DFT results

PBEsol predicts that K3NaMoWO8 (P3m1) ([11-20] axis strained uniaxially by +0.5%) has a lowest zone-centre optic mode frequency (negative when imaginary) of -37.59 cm-1.
r²SCAN+rVV10 with HSE06 band edges gives Mo on Te's site in 3R-MoTe2 (R3m) (site 3a at 0 0 0.42) (remark: further charges may be stable) an unpaired electron number in the q = +2 state of 0.00, an unpaired electron number in the q = +1 state of 1 and an unpaired electron number in the q = -1 state of 1.
r2SCAN gives NiPt5Fe2 (I4/mmm) an average volume per atom of 14 Å^3/atom.
r2SCAN gives Sc8Fe2Al (C2/m) an electronic DOS at the Fermi energy of 0.64 per eV per atom.
r2SCAN gives Y2PdGa7 (P4mm) a hyperbolic bandwidth of 0.00 eV and an average interband ε₂ between 800 and 2500 nm of 49.
r²SCAN+rVV10 predicts that Cs2TaCl6 (Fm-3m) has a net magnetization of 0.1 Bohr magnetons per atom.
r2SCAN gives MgCdHgTe3 (Cm) an electron band mass of 0.10 m_0.
PBEsol predicts that a neutral Mo vacancy (V_Mo) in Ta3NbMo2 (P4/mmm) (24-atom host supercell) has a density of electronic states g(E) within roughly 0.4 eV on either side of the Fermi level of 0.987 states/eV per atom.
r²SCAN+rVV10 gives C8H15ClN4O3 (P-1) an average volume per atom of 9 Å^3/atom.
r2SCAN predicts that Cr2MnB2 (P4/mbm) has an electronic DOS at the Fermi energy of 0.31 per eV per atom.
HSE06 gives the Ni 2p3/2 core level of Mg3NiO4 (Pm-3m) a core-level-to-VBM binding energy difference of 850.92 eV.
r²SCAN + SOC gives n-type carriers in RbNbO3 (P-1) (remark: The electrons are so heavy that they may hop rather than move in bands, which the calculation assumes) a Seebeck coefficient α for a doping density of 1e+18/cm³ at 600 K of -760 μV K⁻¹, a Seebeck coefficient α for a doping density of 1e+19/cm³ at 600 K of -562 μV K⁻¹, a Seebeck coefficient α for a doping density of 1e+20/cm³ at 600 K of -364 μV K⁻¹ and a Seebeck coefficient α for a doping density of 1e+21/cm³ at 600 K of -171 μV K⁻¹.
r2SCAN predicts that CoNi2Pt (P4/mmm) has a volume-normalized absorption cross section of a small nanosphere in water (400–700 nm) of 11 μm²/μm³ and a volume-normalized absorption cross section of a small nanosphere in water (700–1350 nm) of 4.0 μm²/μm³.
r2SCAN gives La2Ni2Zn (Immm) an absorptive part of the interband relative permittivity at 3 eV of 15 and an absorptive part of the interband relative permittivity at 5 eV of 4.9.
r2SCAN gives MgWRh2 (I4/mmm) a ρ of 11.69 g cm⁻³, an atomisation energy per atom of 5.32 eV per atom and a total density of states (TDOS) at E_F of 0.582 per eV per atom.
r2SCAN predicts that Rb2GdIrO6 (Fm-3m) has an absorptive part of the interband relative permittivity at 3 eV of 1.2 and an absorptive part of the interband relative permittivity at 5 eV of 0.25.
HSE06 predicts that the complex formed by Mg at the Al position and C at the Al position (Mg_Al–C_Al) in alpha-Al2O3 (R-3c) has an association energy for C_Al[2+] + Mg_Al[+] ⇌ (C_Al-Mg_Al)[3+] (> 0 is attractive) of 0.88 eV, an association energy for C_Al[2+] + Mg_Al[0] ⇌ (C_Al-Mg_Al)[2+] (> 0 is attractive) of 1.08 eV, an association energy for C_Al[+] + Mg_Al[0] ⇌ (C_Al-Mg_Al)[+] (> 0 is attractive) of 1.11 eV, an association energy for C_Al[+] + Mg_Al[-] ⇌ (C_Al-Mg_Al)[0] (> 0 is attractive) of 0.82 eV, an association energy for C_Al[0] + Mg_Al[-] ⇌ (C_Al-Mg_Al)[-] (> 0 is attractive) of 0.36 eV and an association energy for C_Al[-] + Mg_Al[-] ⇌ (C_Al-Mg_Al)[2-] (> 0 is attractive) of -0.06 eV.
r²SCAN+rVV10 gives Li3Nd2SmTe6 (C2/m) an out-of-plane hole effective mass (⊥ ab) of 0.23 m_0, a b-axis hole effective mass of 1.3 m_0 and a m_h* (∥ a) of 1.4 m_0.
r2SCAN predicts that Nb2VFe3 (P63/mmc) has an ω_p of 2.12 eV, an RMS Fermi velocity of 2.10 ×10⁵ m/s, an electrical resistivity times electron MFP of 25.8 ×10⁻¹⁶ Ω m², a smallest principal plasma frequency of 1.66 eV, a maximum plasma frequency of 2.31 eV and a ρλ along the most favorable axis of 22.8 ×10⁻¹⁶ Ω m².
r²SCAN+rVV10 with HSE06 band edges predicts that the single-layer WS2/VS2 interface (remark: this method failed a lab check: a barrier's change between two contacts, against spectra) has an n-type barrier height of 1.61 eV and a p-type barrier height of 0.459 eV.
r²SCAN+rVV10 predicts that RbNaCu2I4 (I222) has an energy above hull (E_hull) of 89 meV/atom, an atomisation energy per atom of 2.81 eV per atom, a ρ of 4.21 g cm⁻³ and a formation energy per atom including spin-orbit coupling of -0.790 eV per atom.
r2SCAN gives Hf2FeZn (P4/mmm) a real part of the dielectric function at 633 nm of 5.4 and an ε_2 at 633 nm of 16.
r2SCAN gives Hf8C3N2 (C2/m) a bulk modulus B of 183 GPa.
r2SCAN predicts that Mg8Ir (I4/mmm) has an ω_p of 5.27 eV, an RMS Fermi velocity of 7.96 ×10⁵ m/s, an electrical resistivity times electron MFP of 14.5 ×10⁻¹⁶ Ω m², a smallest principal plasma frequency of 5.08 eV, a maximum plasma frequency of 5.65 eV and a ρλ along the most favorable axis of 13.2 ×10⁻¹⁶ Ω m².
r²SCAN+rVV10 with HSE06 band edges gives chalcopyrite ZnSiSb2 a Fermi-level limit for hole doping measured upward from the top of the valence band of -0.27 eV and an n-type doping limit below the CBM of 0.66 eV.
r2SCAN gives HgCrTeO6 (P312) an average volume per atom of 12 Å^3/atom.
r2SCAN gives hcp Co (P63/mmc) an occupation n_3d per Co atom of 7.8 and a mean energy of the filled cobalt 3d states measured from the Fermi level of -2.70 eV.
r2SCAN predicts that La2Ir4Ge3As (P-4m2) has an unscreened Drude plasma energy of 3.36 eV, a smallest principal Drude plasma energy ħω_p of 1.51 eV, a lowest plasmon energy of 16.56 eV, a solar absorptance of an opaque sample of 47 %, a visible light transmission (VLT) through a 10 nm film of 31 % and a hyperbolic bandwidth of 0.00 eV.
r2SCAN predicts that AuCu2Ag (Pmmm) has an E_form of 0.0 eV per atom.
r2SCAN predicts that SrZnOS (P63mc) has a largest squared electromechanical coupling factor for thickness-shear vibration of 5.6 %, a maximum effective transverse piezoelectric coefficient e_31,f of 0.60 C/m2 and a maximum piezoelectric energy-harvesting figure of merit (FOM) of 4.5 GPa.
r2SCAN gives Zr3RhC (Cmcm) a perceptual lightness L* of 78, an a* coordinate in CIELAB color space of -3, a CIELAB b* (+ yellow, − blue) of 9 and a chroma in the CIE L*a*b* colour space of 9.
r²SCAN+U gives Cu3MgFe2O8 (R-3m) (at T = 300 K) a phonon frequency at which cumulative κ_lat reaches 50% of the total of 81 cm-1 and a phonon frequency at which cumulative κ_lat reaches 90% of the total of 211 cm-1.